{"formula": "crystalline Zr₃Mo/HfO₂ stack", "xc": "r²SCAN", "remark": "a learned potential made the glass", "vacuum work function of the separated metal slab [eV]": 3.770, "unrelaxed interfacial separation energy per unit area [J/m2]": 3.406}